DFT results

At the MACE-MPA-0 (machine-learned potential) level, Nb7Si (space group No. 139) (remark: without LO-TO splitting) shows a highest zone-center phonon of 255 cm-1. According to MACE-MPA-0 (machine-learned potential), Cd5OSe4 (space group No. 119) (remark: without LO-TO splitting) has a highest zone-center phonon of 309 cm-1. According to MACE-MPA-0 (machine-learned potential), TiNiCu (space group I4mm) (remark: without LO-TO splitting) has a highest zone-center phonon of 271 cm-1. According to rVV10, La4Se3SAt4 (space group No. 8) (remark: without LO-TO splitting) has a highest zone-center phonon of 232 cm-1.